Calculations on holes in Ru2As3P (Pm) with HSE06 + spin-orbit coupling yield a Seebeck coefficient at 900 K (doping 1e+18 per cm³) of 504 μV/K, a Seebeck coefficient at 900 K (doping 1e+19 per cm³) of 451 μV/K, a Seebeck coefficient at 900 K (doping 1e+20 per cm³) of 274 μV/K and a Seebeck coefficient at 900 K (doping 1e+21 per cm³) of 151 μV/K.

Calculations on holes in LaYCu2O2S2 (P4mm) with r2SCAN + spin-orbit coupling yield a Seebeck coefficient at 900 K (doping 1e+18 per cm³) of 754 μV/K, a Seebeck coefficient at 900 K (doping 1e+19 per cm³) of 556 μV/K, a Seebeck coefficient at 900 K (doping 1e+20 per cm³) of 358 μV/K and a Seebeck coefficient at 900 K (doping 1e+21 per cm³) of 170 μV/K.

With HSE06 + spin-orbit coupling, we obtain for electrons as charge carriers in Sc2Se3 (R-3) a Seebeck coefficient at 900 K (doping 1e+18 per cm³) of -748 μV/K, a Seebeck coefficient at 900 K (doping 1e+19 per cm³) of -550 μV/K, a Seebeck coefficient at 900 K (doping 1e+20 per cm³) of -351 μV/K and a Seebeck coefficient at 900 K (doping 1e+21 per cm³) of -150 μV/K.

With HSE06 + spin-orbit coupling, we obtain for p-type carriers in MgZn2Te3 (Cc) a Seebeck coefficient at 900 K (doping 1e+18 per cm³) of 632 μV/K, a Seebeck coefficient at 900 K (doping 1e+19 per cm³) of 434 μV/K, a Seebeck coefficient at 900 K (doping 1e+20 per cm³) of 242 μV/K and a Seebeck coefficient at 900 K (doping 1e+21 per cm³) of 87 μV/K.